First-principles data

Crystal	Symmetry	Functional	Elastic stiffness C11 [GPa]	Elastic stiffness C12 [GPa]	Elastic stiffness C44 [GPa]
VCuO$_{3}$	Im-3	r2SCAN meta-GGA	435	146	92.1